Within r2SCAN+D4, chalcopyrite CuAlS2 (I-42d) is found to have a unit cell volume (Z = 4) of 290.4 Å³ and a volume per atom of 18.15 Å³.